First-principles data

Task: estimate the r²SCAN result for orthorhombic perovskite GaYO3.
Answer: unit cell volume 219.6 Å³, number of formula units Z 4 and volume per atom 10.98 Å³

Q: What does HISS give for Co2WTi3Ge3 [Amm2]?
A: The unit cell volume is 249.9 Å³, the number of formula units Z is 2 and the volume per atom is 13.88 Å³.